{"formula": "K2V3O8", "sg": "P4bm", "case": "(100) surface, ending in O over K, from the bulk band edges", "xc": "HSE", "surface electron affinity [eV]": 3.27}
{"formula": "KScIn2Br6", "sg": "R3", "case": "R3 order with 100% unlike pairs", "xc": "MACE-MPA-0 (machine-learned potential)", "volume [Å³/atom]": 38.7}
{"formula": "BaCu8P4", "sg": "I4/m", "xc": "r²SCAN", "rms displacement at 298 K (Ba, c) [Å]": 0.096, "rms displacement at 298 K (Ba, perpendicular to c) [Å]": 0.116, "rms displacement at 298 K (Cu, c) [Å]": 0.108, "rms displacement at 298 K (Cu, perpendicular to c) [Å]": 0.108, "rms displacement at 298 K (P, c) [Å]": 0.084, "rms displacement at 298 K (P, perpendicular to c) [Å]": 0.083}
{"formula": "Tl (0001)/GaS monolayer", "xc": "r2SCAN+rVV10", "unrelaxed work of separation [J/m²]": 0.331, "spacing [Å]": 3.175, "work function of the contact [eV]": 3.622, "change of vacuum level on adding the sheet [eV]": 0.238}
{"formula": "Cl8InPb2Tl", "sg": "P2/m", "xc": "r2SCAN+rVV10", "energy above hull [meV/atom]": 82, "cohesive energy [eV/atom]": 3.16, "density [g/cm³]": 4.63, "formation energy with spin-orbit coupling [eV/atom]": -1.284}
{"formula": "Au2CaS4Si", "sg": "I222", "xc": "r²SCAN", "volume [Å³/atom]": 23.4}
{"formula": "Ni6RhW", "sg": "I4/mmm", "xc": "r2SCAN + SOC", "orbital moments (spins along c, Rh) [μB]": -0.002, "orbital moments (spins along a, Rh) [μB]": 0.003}
{"formula": "GaSb (110) (F-43m)/SrTa2O6 (001) (Pnma) interface", "xc": "r2SCAN+rVV10 with HSE06 band edges", "valence offset (film less substrate) [eV]": 4.25, "conduction offset (film less substrate) [eV]": 0.06}
{"formula": "Cd6S2Se3Te", "sg": "Pm", "case": "+0.8% uniaxial deformation along [001]", "xc": "GGA-PBEsol", "calculated band gap [eV]": 0.28}
{"formula": "Cu6Pd2Pt", "sg": "C2/m", "xc": "r²SCAN", "states at Fermi level with spin-orbit coupling [per eV per atom]": 0.30}
{"formula": "C12H9BrCl3NO", "sg": "P-1", "xc": "r2SCAN+rVV10", "hole mass (at 3° from a) [m_e]": 5.6, "hole mass (at 15° from [011]) [m_e]": 22}
{"formula": "B3F12Mg", "sg": "P63/m", "xc": "r2SCAN+rVV10", "shear modulus [GPa]": 12.2, "Young's modulus [GPa]": 31.5, "Poisson ratio": 0.29, "density [g/cm³]": 2.60, "hydrostatic bulk modulus [GPa]": 21.0, "universal anisotropy index": 6.9}
{"formula": "AsBBa3O3", "sg": "P63/mmc", "case": "V_B", "xc": "r2SCAN with HSE06 band edges", "remark": "further charges may be stable", "zero phonon line (electron capture at charge -2) [eV]": 1.18, "relaxation energy (electron capture at charge -2) [eV]": 0.54, "mean phonon energy (electron capture at charge -2) [meV]": 36, "lower bound on the Huang Rhys factor (electron capture at charge -2)": 14.9, "classical barrier to nonradiative capture (electron capture at charge -2) [eV]": 0.19, "emission peak if radiative (electron capture at charge -2) [eV]": 0.64}
{"formula": "BaLaO", "sg": "P4/nmm", "case": "(100) surface, ending in half a plane of BaLaO over BaLaO", "xc": "r2SCAN+rVV10", "tensile surface stress averaged over directions [N/m]": 0.0}
{"formula": "Al2MnNi", "sg": "P4/mmm", "xc": "PBEsol+DMFT at 600 K with a fixed double counting, paramagnetic", "paramagnet's gap by DMFT [eV]": 0.0, "largest instantaneous local moment along one axis by DMFT [μB]": 2.92, "lasting local moment by DMFT [μB]": 2.48}
{"formula": "MgCoGe2", "sg": "Cmcm", "xc": "r²SCAN", "elastic constant (C44) [GPa]": 56.6, "elastic constant (C55) [GPa]": 95.0, "elastic constant (C66) [GPa]": 58.7}